DFT-r2SCAN run on PdTi6As (space group #200) finished: mean linear thermal expansion at 300 K in the full quasi-harmonic approximation by r2SCAN = 10.1 10⁻⁶/K, share of the positive part of the expansion at 300 K that modes with a negative Grüneisen parameter cancel, by r2SCAN = 0.00 %